Computed values

Sr2TbMoO6 in C2/m | r2SCAN+U | free energy of adsorbed OH: -0.35 eV | overpotential of oxygen evolution: 1.80 V | free energy of the step from OH to O: 0.46 eV | distance from 1.6 eV of the free energy of the step from OH to O: 1.14 eV